* TiN (B<sub>1</sub>) for N richness = 0.5: PBE surface energies in the Wulff construction percentage of {100} facets 100 %